DFT results

Task: estimate the DFT-r2SCAN result for W2Mn3Si (No. 194).
Answer: unit cell volume (12 atoms) 152.3 Å³